Calculated properties

r²SCAN+U run on alpha-Ni₂SiO₄ finished: mean Bader basin volume V_Bader of Ni = 9.0 Å^3, mean Bader basin volume V_Bader of Si = 2.9 Å^3, mean Bader basin volume V_Bader of O = 12.5 Å^3
PET-MAD-S 1.6 (machine-learned potential) run on LiBeAs (space group P6₃mc, no. 186) (remark: without LO-TO splitting) finished: ω_max(Γ) = 517 cm-1